DFT results

In the lab, GaTe (C2/m) shows an electronic permittivity of 6.2. According to r2SCAN+rVV10 and r2SCAN, ε-gallium telluride (P-6m2, No. 187) has a position of the strongest Raman peak of 103 cm⁻¹, a percentage of the total Raman spectral area in the strongest line of 93, an absolute Raman efficiency of the dominant peak of 10000 ×10⁻⁹ per cm per sr, a sum of the scattering efficiencies of all Raman lines of 11000 ×10⁻⁹ per cm per sr and a ⟨ε_∞⟩ of 8.55.
At the r2SCAN level, BaSrAu2 (Amm2) shows an elastic modulus c11 of 56.3 GPa, an elastic modulus c12 of 33.2 GPa, an elastic modulus c13 of 28.7 GPa, an elastic modulus c22 of 54.0 GPa, an elastic modulus c23 of 23.6 GPa and an elastic modulus c33 of 57.2 GPa.
At the HSE06 level, the Te 3d5/2 core level of AgMg2GaTe4 (I-42m) shows a binding energy relative to the valence band maximum of 568.85 eV.
At the PBEsol level, VCoSi (P63/mmc, No. 194) shows a ΔE_f of -0.6 eV atom⁻¹.